Simulation summary

formula & space group & theory & result \\
\hline
monoclinic SnPbGe$_4$S$_2$Te$_4$ & Cm & MACE-MPA-0 (machine-learned potential) & unit cell volume (24 atoms) 676.9 Å³ \\
VNbCN & P3m1 & DFT-PBE & conventional cell volume (Z = 1) 40.52 Å³; volume per atom 10.13 Å³ \\